Simulation summary

Crystal; Space group; Theory; Result
Nb3Mo2VC2N4; Cm; r2SCAN; "unit cell volume 249.9 Å³; number of formula units Z 2"
PdK2S3; C2/m; r2SCAN; unit cell volume (24 atoms) 563.6 Å³
SnTe; Pm-3m; PBEsol; "unit cell volume 55.27 Å³; number of formula units Z 1"
Ti3CuO; Cmcm; r²SCAN+rVV10; "unit cell volume 257.4 Å³; number of formula units Z 4"
MgCuNa2Cl5; Cmc2_1; r2SCAN; "unit cell volume (Z = 4) 773.6 Å³; volume per atom 21.49 Å³"
Hf2InGa; Amm2; PBEsol; "unit cell volume 157.9 Å³; number of formula units Z 2"
Sn2Co3Pd4; C2/m; PBEsol; unit cell volume (Z = 2) 258.2 Å³
Y4Sb3Se; Cmmm; r²SCAN+rVV10; "unit cell volume 450.1 Å³; number of formula units Z 2"